When LaBaS2Br (No. 129) is calculated with PET-MAD-S 1.6 (machine-learned potential), the arithmetic mean of the Voigt and Reuss shear moduli is 17.81 GPa, the VRH-averaged elastic modulus E is 45.51 GPa, the C11 is 55.05 GPa, the C12 is 28.62 GPa, the C13 is 18.84 GPa and the C33 is 64.62 GPa.

We ran PET-OMAD-S+D3(BJ) (machine-learned potential) on SrBaLi2Sb2 (No. 164) and found that its arithmetic mean of the Voigt and Reuss shear moduli is 27.77 GPa, its VRH-averaged elastic modulus E is 65.44 GPa, its C11 is 82.01 GPa, its C12 is 13.39 GPa, its C13 is 22.36 GPa and its C33 is 38.72 GPa.

When In2SSe2 (No. 166) is calculated with PET-OMAD-S+D3(BJ) (machine-learned potential), the arithmetic mean of the Voigt and Reuss shear moduli is 24.18 GPa, the VRH-averaged elastic modulus E is 62.19 GPa, the C11 is 106.8 GPa, the C12 is 42.91 GPa, the C13 is 27.01 GPa and the C33 is 56.49 GPa.

When Pd3Mo (No. 194) is calculated with PET-OMAD-S (machine-learned potential), the arithmetic mean of the Voigt and Reuss shear moduli is 85.76 GPa, the VRH-averaged elastic modulus E is 228.2 GPa, the C11 is 356.8 GPa, the C12 is 178.8 GPa, the C13 is 138.8 GPa and the C33 is 389.2 GPa.

We ran PET-OMat-S (machine-learned potential) on Mg2Zn2S2SeTe (Pm) and found that its arithmetic mean of the Voigt and Reuss shear moduli is 20.04 GPa, its VRH-averaged elastic modulus E is 53.16 GPa, its Γ-point frequency of the computational cell's topmost phonon branch is 336.6 cm-1, its mixing energy relative to Zn4S2SeTe and Mg4S2SeTe in the Pm structure is -3.626 meV/atom, its ν_H is 0.326 and its longitudinal sound speed in the polycrystalline material is 4.547 km s⁻¹.

When SrBa2Br6 (No. 189) is calculated with vdW-DF3-opt1, the arithmetic mean of the Voigt and Reuss shear moduli is 16.04 GPa, the VRH-averaged elastic modulus E is 41.86 GPa, the C11 is 57.68 GPa, the C12 is 29.13 GPa and the C13 is 25.32 GPa.

When Y2Ir3Ga (R-3m) is calculated with PET-OMat-S (machine-learned potential), the arithmetic mean of the Voigt and Reuss shear moduli is 64.39 GPa, the VRH-averaged elastic modulus E is 170.5 GPa, the C11 is 274.6 GPa, the C12 is 93.95 GPa, the C13 is 108.8 GPa and the C33 is 278.7 GPa.

When BaSrCd2O2S2 (P3m1) is calculated with MACE-MPA-0 (machine-learned potential), the arithmetic mean of the Voigt and Reuss shear moduli is 19.01 GPa, the VRH-averaged elastic modulus E is 50.55 GPa, the C11 is 77.38 GPa, the C12 is 38.00 GPa, the C13 is 35.79 GPa and the C33 is 70.85 GPa.

When LiSrAs (No. 194) is calculated with WC, the arithmetic mean of the Voigt and Reuss shear moduli is 36.90 GPa, the VRH-averaged elastic modulus E is 86.40 GPa, the C11 is 103.0 GPa, the C12 is 19.05 GPa and the C13 is 22.98 GPa.

We ran PET-OMAD-S (machine-learned potential) on NbTa5C6 (No. 189) and found that its arithmetic mean of the Voigt and Reuss shear moduli is 129.1 GPa, its VRH-averaged elastic modulus E is 335.2 GPa, its C11 is 409.6 GPa, its C12 is 217.3 GPa, its C13 is 164.0 GPa and its C33 is 599.4 GPa.

We ran DFT-PBEsol on ZnAgPO4 (No. 82) and found that its arithmetic mean of the Voigt and Reuss shear moduli is 17.57 GPa, its VRH-averaged elastic modulus E is 49.19 GPa, its C11 is 107.1 GPa, its C12 is 65.94 GPa and its C13 is 74.57 GPa.

When AgCo2Sc (No. 123) is calculated with MACE-MPA-0 (machine-learned potential), the arithmetic mean of the Voigt and Reuss shear moduli is 49.09 GPa, the VRH-averaged elastic modulus E is 130.7 GPa, the C11 is 179.8 GPa, the C12 is 97.58 GPa, the C13 is 115.3 GPa and the C33 is 146.2 GPa.

We ran PET-OMat-S (machine-learned potential) on GePb2C2Sn (No. 156) and found that its arithmetic mean of the Voigt and Reuss shear moduli is 14.06 GPa, its VRH-averaged elastic modulus E is 38.91 GPa, its C11 is 118.6 GPa, its C12 is 43.76 GPa, its C13 is 31.49 GPa and its C33 is 71.64 GPa.

We ran PET-OMat-S (machine-learned potential) on CuPSe (No. 62) and found that its arithmetic mean of the Voigt and Reuss shear moduli is 27.46 GPa, its VRH-averaged elastic modulus E is 72.84 GPa, its ν_H is 0.327, its longitudinal sound speed in the polycrystalline material is 4.687 km s⁻¹, its speed of sound (shear waves, polycrystal) is 2.379 km s⁻¹ and its elastic Debye temperature θ_D is 293.4 K.

We ran r2SCAN+rVV10 on SnZrTiSe6 (No. 149) and found that its arithmetic mean of the Voigt and Reuss shear moduli is 18.50 GPa, its VRH-averaged elastic modulus E is 46.82 GPa, its C11 is 103.4 GPa, its C12 is 35.78 GPa, its C13 is 10.93 GPa and its C33 is 33.38 GPa.

We ran PET-OMat-S (machine-learned potential) on Nb2Ta2AsP3 (No. 8) and found that its arithmetic mean of the Voigt and Reuss shear moduli is 104.8 GPa, its VRH-averaged elastic modulus E is 265.5 GPa, its Γ-point frequency of the computational cell's topmost phonon branch is 390.8 cm-1, its mixing energy relative to Nb4AsP3 and Ta4AsP3 in the Cm structure is 2.293 meV/atom, its ν_H is 0.266 and its longitudinal sound speed in the polycrystalline material is 6.035 km s⁻¹.

We ran DFT-PBEsol on HfCu2STe2 (No. 12) and found that its arithmetic mean of the Voigt and Reuss shear moduli is 24.74 GPa, its VRH-averaged elastic modulus E is 64.23 GPa, its ν_H is 0.298, its longitudinal sound speed in the polycrystalline material is 3.414 km s⁻¹ and its speed of sound (shear waves, polycrystal) is 1.831 km s⁻¹.

We ran Stillinger-Weber (force field) on Cd4S2SeTe (P3m1) and found that its arithmetic mean of the Voigt and Reuss shear moduli is 30.34 GPa, its VRH-averaged elastic modulus E is 76.45 GPa, its C11 is 92.94 GPa, its C12 is 33.19 GPa, its C13 is 30.75 GPa and its C33 is 102.7 GPa.

We ran DFT-r2SCAN on Al6Ga2Mn (No. 189) and found that its arithmetic mean of the Voigt and Reuss shear moduli is 46.40 GPa, its VRH-averaged elastic modulus E is 119.7 GPa, its C11 is 191.2 GPa, its C12 is 70.24 GPa, its C13 is 50.82 GPa and its C33 is 141.5 GPa.

When GaFe6Si (No. 187) is calculated with SevenNet-l3i5 (machine-learned potential), the arithmetic mean of the Voigt and Reuss shear moduli is 53.81 GPa, the VRH-averaged elastic modulus E is 141.8 GPa, the C11 is 212.1 GPa, the C12 is 118.5 GPa, the C13 is 63.77 GPa and the C33 is 250.4 GPa.

We ran DFT-PBEsol on MnFe2Si (Fm-3m) (remark: doubtful) and found that its arithmetic mean of the Voigt and Reuss shear moduli is 78.51 GPa, its VRH-averaged elastic modulus E is 214.4 GPa and its ν_H is 0.365.

We ran MACE-MPA-0 (machine-learned potential) on Sn2NiAuPd (No. 156) and found that its arithmetic mean of the Voigt and Reuss shear moduli is 28.10 GPa, its VRH-averaged elastic modulus E is 77.41 GPa, its C11 is 145.5 GPa, its C12 is 94.72 GPa, its C13 is 69.80 GPa and its C33 is 188.6 GPa.

When W3MoN4 (Fmm2) is calculated with PET-OMAD-S (machine-learned potential), the arithmetic mean of the Voigt and Reuss shear moduli is 114.7 GPa, the VRH-averaged elastic modulus E is 310.3 GPa, the Γ-point frequency of the computational cell's topmost phonon branch is 530.0 cm-1, the E − E(Imm2 ordering) is 1.225 meV/atom, the ν_H is 0.352 and the longitudinal sound speed in the polycrystalline material is 5.887 km s⁻¹.

We ran PET-OMat-S (machine-learned potential) on Ag2ZnSiTe4 (I-4) and found that its arithmetic mean of the Voigt and Reuss shear moduli is 15.83 GPa, its VRH-averaged elastic modulus E is 42.10 GPa, its C11 is 56.60 GPa, its C12 is 35.14 GPa, its C13 is 34.61 GPa and its C33 is 50.30 GPa.